Computed values

Antisite vanadium on the zinc sublattice in BiZn$_2$VO$_6$ [P$\bar{1}$, triclinic] (2i site, fractional coordinates 0.28, 0.39, 0.67, growth regime where this defect forms most readily) was studied in r2SCAN with HSE06 band edges, where its formation energy with Fermi level at valence band top (charge +3) equals -5.77 eV, its formation energy with Fermi level at valence band top (charge +2) equals -4.00 eV, its formation energy with Fermi level at valence band top (charge +1) equals -1.68 eV, its formation energy with Fermi level at valence band top (charge 0) equals 1.41 eV and its formation energy with Fermi level at valence band top (charge -1) equals 4.76 eV. Within r2SCAN meta-GGA, Sc5Sb4Se [Immm] is found to have a reflectance (450 nm) of 42 %, a reflectance (550 nm) of 43 %, a reflectance (633 nm) of 41 % and a reflectance (650 nm) of 41 %. Within SevenNet-l3i5 (machine-learned potential), Sc$_4$AsSe$_3$ [Cmmm, orthorhombic] (+3% uniaxial strain parallel to [010]) is found to have a volume of 20.9 Å³/atom. VGe$_2$ (vanadium digermanide) [P6$_2$22, hexagonal] was studied in r2SCAN meta-GGA, where its plasma frequency equals 2.77 eV, its rms Fermi velocity equals 3.45 ×10⁵ m/s, its resistivity times mean free path equals 26.1 ×10⁻¹⁶ Ω m², its lowest plasma frequency equals 2.64 eV, its highest plasma frequency equals 3.03 eV and its resistivity times mean free path along best axis equals 23.9 ×10⁻¹⁶ Ω m². La2Pd2SbP [P-6m2] was studied in r2SCAN meta-GGA, where its shear modulus equals 34.5 GPa, its Young's modulus equals 92.2 GPa, its Poisson ratio equals 0.34, its density equals 7.59 g/cm³, its hydrostatic bulk modulus equals 89.9 GPa and its universal anisotropy index equals 0.15. C$_{16}$H$_{12}$N$_8$Zn [C2/c, monoclinic] was studied in r2SCAN+rVV10, where its mean Bader charge (Zn) equals 1.38 e, its mean Bader charge (C) equals 0.57 e, its mean Bader charge (N) equals -1.42 e and its mean Bader charge (H) equals 0.07 e. Within r2SCAN meta-GGA, the spinel HgAl$_2$S$_4$ (100) surface is found to have a surface energy of 0.53 J/m2. Within r2SCAN+rVV10, C$_{10}$H$_{22}$Br$_2$N$_2$ [C2/c, monoclinic] is found to have an energy above hull of 85 meV/atom, a cohesive energy of 4.16 eV/atom and a density of 1.67 g/cm³. PmAcS$_3$ [Pnma, orthorhombic] was studied in r2SCAN+rVV10, where its volume equals 25.4 Å³/atom. Within r2SCAN+rVV10, the orthorhombic SiSe$_2$(100)/HfO$_2$(011) (Pbca) interface is found to have a work of separation of 0.285 J/m², a shortest distance across of 2.83 Å and an interface dipole of -0.381 eV. Within DFT (PBEsol), InAl$_4$P$_4$As [I$\bar{4}$, tetragonal] (remark: without LO-TO splitting) is found to have a top optical phonon of 431 cm-1. Within r2SCAN meta-GGA, Y$_3$Mg$_2$Pd$_2$ [Cmmm, orthorhombic] is found to have an energy of formation of -0.54 eV/atom. Within r2SCAN meta-GGA, NaAgF$_4$ [I4/mcm, tetragonal] (temperature: 300 K) is found to have a lattice thermal conductivity (a) of 1.8 W/(m K), a lattice thermal conductivity (b) of 1.8 W/(m K) and a lattice thermal conductivity (c) of 1.7 W/(m K). Ca$_2$MgMoO$_6$ [P$\bar{1}$, triclinic] was studied in r2SCAN meta-GGA, where its energy of formation equals -2.80 eV/atom. the YInSnBr$_6$ (11$\bar{2}$0) surface [P312, trigonal] (d$_{slab}$ = 7.4 Å) was studied in HSE06 hybrid DFT, where its surface ionization energy equals 6.54 eV. Within DFT (PBEsol), Mn2OsAl3 [P4/mmm] is found to have a net moment of 0.71 μB/atom.